LuH2Br [R-3m, No. 166] / r2SCAN+rVV10 / volume of the conventional unit cell (hexagonal axes, 24 atoms) 347.8 Å³
YPtAs [P-6m2] / r2SCAN / volume of the conventional unit cell 60.93 Å³ / number of atoms in the cell 3 / volume per atom 20.31 Å³
Cs2PtH3F3 [Fmm2, No. 42] / PBEsol / volume of the conventional unit cell (Z = 4) 678.1 Å³
Hf3TeSe2S3 [Cm, No. 8] / r2SCAN+rVV10 / volume of the conventional unit cell 457.6 Å³ / number of atoms in the cell 18
Co3CrI8 [Cc, No. 9] / r2SCAN+U+rVV10 / volume of the conventional unit cell 1525 Å³ / number of formula units Z 4 / volume per atom 31.77 Å³
Ni6GaSi [P4/mmm, No. 123] / r2SCAN / volume of the conventional unit cell 85.92 Å³ / number of atoms in the cell 8
Ti4CN3 [R-3m, No. 166] / r2SCAN / volume of the conventional unit cell (hexagonal axes) 231.1 Å³ / number of atoms in the cell 24
Cu6MgOF11 [P1, No. 1] / r2SCAN+U / volume of the conventional unit cell 218.5 Å³ / number of formula units Z 1
GaSiO3 [P-31m, No. 162] / MACE-MPA-0 (machine-learned potential) / volume of the conventional unit cell 120.0 Å³ / number of formula units Z 2
Na2Si3P3 [C2/m] / r2SCAN / volume of the conventional unit cell 684.2 Å³ / number of atoms in the cell 32
CaAl2SiGeO8 [P3, No. 143] / rigid-ion Morse (force field) / volume of the conventional unit cell 167.6 Å³ / number of atoms in the cell 13 / volume per atom 12.89 Å³
diniobium nitride [P-3m1, No. 164] / PBEsol / volume of the conventional unit cell (3 atoms) 40.23 Å³